Ti<sub>2</sub>GaN (#166) | r2SCAN meta-GGA | unit cell volume (hexagonal axes) 155.1 Å³ | number of formula units Z 3
CaIn2O4 (Fd-3m) | r²SCAN+U | unit cell volume (56 atoms) 799.1 Å³
Fe2SiO4 (Pnma) | DFT-LDA | unit cell volume (Z = 4) 276.1 Å³ | volume per atom 9.860 Å³
Mg<sub>3</sub>Ni<sub>2</sub>Pd<sub>4</sub>Sb<sub>3</sub> (#44) | GAM | unit cell volume (Z = 2) 400.2 Å³
Ti<sub>6</sub>CrNi<sub>5</sub> (#65) | HISS | unit cell volume (24 atoms) 320.3 Å³
Sr<sub>4</sub>SBr<sub>6</sub> (#137) | r²SCAN+rVV10 | unit cell volume 741.0 Å³ | number of formula units Z 2
ZrTiPSe2 (P2/m) | rVV10 | unit cell volume (Z = 2) 213.3 Å³
Ag<sub>2</sub>MgGeS<sub>2</sub>Se<sub>2</sub> (#42) | B1WC | unit cell volume 746.9 Å³ | number of atoms in the cell 32
Ga<sub>2</sub>CrO<sub>5</sub> (#10) | r²SCAN+U | unit cell volume (64 atoms) 660.5 Å³
Zr<sub>3</sub>Ru<sub>3</sub>Ge<sub>2</sub>Si (#189) | r²SCAN+SOC | unit cell volume 146.2 Å³ | number of atoms in the cell 9 | volume per atom 16.25 Å³
Ge2Sb2Se5 (P-3m1) | rev-vdW-DF2 | unit cell volume 226.0 Å³ | number of formula units Z 1
Np<sub>5</sub>Ge<sub>4</sub> (#193) | r2SCAN meta-GGA | unit cell volume (Z = 2) 421.4 Å³
Y<sub>4</sub>ScGa<sub>3</sub>C<sub>4</sub>O<sub>4</sub> (#6) | SevenNet-0 (machine-learned potential) | unit cell volume 228.2 Å³ | number of atoms in the cell 16
Mn<sub>3</sub>Ni (#221) | GAM (remark: doubtful: a missing or small moment may come from starting with too little spin, or none) | unit cell volume (Z = 1) 42.18 Å³
Cs<sub>3</sub>SbBr<sub>6</sub> (#148) | r²SCAN+rVV10 | unit cell volume (hexagonal axes, Z = 3) 1290 Å³
Sr<sub>2</sub>OI<sub>2</sub> (#65) | GGA-PBEsol | unit cell volume 298.2 Å³ | number of atoms in the cell 10
FeMn (#221) | r2SCAN meta-GGA | unit cell volume (2 atoms) 23.55 Å³ | volume per atom 11.77 Å³
TiAl<sub>2</sub> (#164) | GGA-PBE | unit cell volume (Z = 1) 50.18 Å³
Pd8In2As (P4/mmm) | r2SCAN meta-GGA | unit cell volume (Z = 1) 177.2 Å³ | volume per atom 16.11 Å³
alpha-Y<sub>2</sub>NCl<sub>3</sub> | r2SCAN meta-GGA | unit cell volume 524.6 Å³ | number of formula units Z 4 | volume per atom 21.86 Å³
ThCr2Si2-type SrPd<sub>2</sub>Sb<sub>2</sub> | MACE-MPA-0 (machine-learned potential) | unit cell volume 242.7 Å³ | number of atoms in the cell 10
alpha-quartz silicon(IV) oxide | MACE-MPA-0 (machine-learned potential) | unit cell volume 120.4 Å³ | number of atoms in the cell 9
La3YSc2Se3S3 (Cm) | r²SCAN+SOC | unit cell volume (Z = 2) 562.2 Å³ | volume per atom 23.43 Å³
layered perovskite Sr<sub>2</sub>MoO<sub>4</sub> (#139) | PET-OMat-S (machine-learned potential) | unit cell volume 208.9 Å³ | number of atoms in the cell 14
NaSrSn (#194) | r²SCAN+rVV10 | unit cell volume (Z = 2) 196.5 Å³
rock-salt mercury polonide | HSE06+D3 | unit cell volume (8 atoms) 227.5 Å³
Y<sub>5</sub>Sc<sub>3</sub>As<sub>2</sub>P<sub>6</sub> (#166) | HSE06 hybrid DFT | unit cell volume (hexagonal axes) 1037 Å³ | number of atoms in the cell 48
CaLaAlO4 (P212121) | r2SCAN meta-GGA | unit cell volume 413.0 Å³ | number of atoms in the cell 28 | volume per atom 14.75 Å³
Pb3SSeTe (No. 156) | PET-MAD-S 1.6 (machine-learned potential) | unit cell volume (Z = 1) 182.3 Å³
Mn<sub>2</sub>CrHf<sub>2</sub>N<sub>5</sub> (#36) | r²SCAN+rVV10 | unit cell volume (Z = 4) 459.6 Å³
Ba<sub>2</sub>Cu<sub>12</sub>Zn<sub>5</sub> (#166) | r2SCAN meta-GGA | unit cell volume (hexagonal axes, Z = 3) 881.2 Å³
YVS<sub>4</sub> (#2) | DFT-LDA | unit cell volume 266.6 Å³ | number of formula units Z 2